Compound; Symmetry; Method; Remark; Result
KVO2(OH)2; No. 43; r²SCAN; -; "unit-cell volume 858.9 Å³; number of formula units Z 8; volume per atom 13.42 Å³"
ordered HgSe0.5Te0.5; No. 24; Stillinger-Weber (force field); -; "cell volume V (32 atoms) 986.3 Å³; volume per atom 30.82 Å³"
CsGdZnTe3 (cesium gadolinium zinc telluride); No. 63; optB88-vdW; -; unit cell volume (24 atoms) 876.0 Å³
Cd2Sc3InO8 (cadmium scandium indium oxide); No. 166; LDA; -; unit-cell volume (hexagonal axes, 42 atoms) 538.1 Å³
WC-type MoN; -; PET-OMAD-S (machine-learned potential); -; "volume of the unit cell 19.79 Å³; number of atoms in the cell 2"
monoclinic HfO2; -; vdW-DF3-opt2; -; "unit cell volume (12 atoms) 138.4 Å³; volume per atom 11.53 Å³"
Si; Ia-3; Tersoff (force field); -; "unit-cell volume 293.4 Å³; number of atoms in the cell 16; volume per atom 18.34 Å³"
intermetallic MgRhIn5; No. 123; r²SCAN; -; "cell volume V 157.6 Å³; number of formula units Z 1"
BaYZnFeO5; No. 99; HSE06; -; "volume of the conventional unit cell 115.9 Å³; number of formula units Z 1; volume per atom 12.88 Å³"
CaSnSSe; No. 25; PET-OMAD-S (machine-learned potential); -; "unit cell volume 98.37 Å³; number of atoms in the cell 4"
rutile SnO2; P42/mnm; PBE; -; "unit cell volume 74.92 Å³; number of formula units Z 2"
TaBiI; P3m1; PBE+D3(BJ); -; "volume of the conventional unit cell (3 atoms) 79.56 Å³; volume per atom 26.52 Å³"
InSn4Se5 (indium tin selenide); No. 71; r²SCAN+rVV10; -; "unit cell volume 528.8 Å³; number of atoms in the cell 20"
MoAl4C3 (molybdenum aluminum carbide); No. 194; r²SCAN; -; "unit cell volume (16 atoms) 213.4 Å³; volume per atom 13.34 Å³"
BaYZn2Ga2; P-3m1; PBEsol; -; "unit cell volume (Z = 1) 138.3 Å³; volume per atom 23.05 Å³"
ordered Rb0.5K0.5TlO; No. 8; r²SCAN; -; unit cell volume (12 atoms) 296.6 Å³
intermetallic Mg2Pb3; No. 166; LDA; -; "conventional cell volume (hexagonal axes) 391.2 Å³; number of atoms in the cell 15"
Ba2Pd4AgGa3; P-4m2; r²SCAN; -; unit cell volume (Z = 1) 215.6 Å³
InTi2N2 (indium titanium nitride); No. 129; r²SCAN; -; conventional cell volume (10 atoms) 130.8 Å³
ordered Cd0.25Hg0.5Zn0.25Te; No. 8; PET-MAD-S 1.6 (machine-learned potential); -; "conventional cell volume 538.8 Å³; number of atoms in the cell 16"
Rb3Rh2I9; R-3c; vdW-DF-cx; -; "volume of the unit cell (hexagonal axes) 3154 Å³; number of formula units Z 6"
Li2NiSiO4; No. 42; PET-OMat-S (machine-learned potential); doubtful; cell volume V (32 atoms) 331.7 Å³
PbCo2TiO6 (lead cobalt titanium oxide); No. 146; PBEsol; -; "unit-cell volume (hexagonal axes) 316.5 Å³; number of formula units Z 3"
TiRuO4 (titanium ruthenium oxide); No. 13; r²SCAN; -; "cell volume 139.8 Å³; number of formula units Z 2"
NaNi2F8 (sodium nickel fluoride); No. 2; r²SCAN+rVV10; -; "unit cell volume 126.8 Å³; number of atoms in the cell 11; volume per atom 11.53 Å³"
LiMnF5 (lithium manganese fluoride); No. 59; r²SCAN+rVV10; -; cell volume (Z = 2) 166.0 Å³
AlHTe; Immm; r²SCAN; -; "unit-cell volume 378.6 Å³; number of formula units Z 4"
MoReS4 (molybdenum rhenium sulfide); No. 187; PBE+D3(BJ); -; "unit cell volume 101.6 Å³; number of atoms in the cell 6; volume per atom 16.94 Å³"
intermetallic Ta2Ni; No. 69; PBEsol; -; "unit-cell volume (Z = 4) 181.8 Å³; volume per atom 15.15 Å³"
intermetallic TiW4; No. 139; PBE; -; "unit cell volume 160.6 Å³; number of formula units Z 2"
intermetallic Zr6AgZn; No. 200; PBEsol; -; cell volume (8 atoms) 160.9 Å³
intermetallic Lu5Sn3; No. 193; HSEsol; -; "unit cell volume 412.0 Å³; number of formula units Z 2"